Simulation summary

At the r²SCAN level, TaAlSi in P3<sub>2</sub>12 shows a conventional cell volume of 138.7 Å³ and a number of formula units Z of 3.